First-principles data

triclinic tin monosulfide (P-1) / r2SCAN with spin–orbit coupling (remark: The undoped crystal's own electrons and holes change the coefficient by 10 μV/K or more up to 10¹⁸ per cm³ at 900 K, and the second set's often at heavier doping and lower temperature too. Those values hang on the gap, and on giving electrons and holes the same relaxation time. r2SCAN usually makes a gap too narrow. HSE06 gives these bands a gap of 0.99 eV) / σ/τ (undoped, best-conducting axis, 600 K): 0.0059 ×10¹⁸ per Ω m s / σ/τ (undoped, best-conducting axis, 900 K): 0.13 ×10¹⁸ per Ω m s / intrinsic conductivity per relaxation time σ/τ at 600 K along the second most conductive axis: 0.0033 ×10¹⁸ per Ω m s / intrinsic conductivity per relaxation time σ/τ at 900 K along the second most conductive axis: 0.067 ×10¹⁸ per Ω m s / smallest principal value of intrinsic σ/τ at 600 K: 0.0015 ×10¹⁸ per Ω m s / smallest principal value of intrinsic σ/τ at 900 K: 0.032 ×10¹⁸ per Ω m s